Computed values

When Mn$_{2}$Ir (#139) is calculated with r2SCAN, the magnetization μ_0M (r2SCAN) is 0.00 T.